## Sn5W8O22 in P63/m, hexagonal, sulfur substitutional on oxygen (SO), under growth conditions most conducive to the defect, on the 2a site at (0, 0, 0.25)
r2SCAN with HSE06 band edges results
defect formation energy at the valence band maximum (q = 0): 1.23 eV

## cupric arsenate (Cu3(AsO4)2) in P-1, triclinic, neutral arsenic vacancy defect (VAs), As-rich regime
DFT (r2SCAN) results
energy of formation: 7.44 eV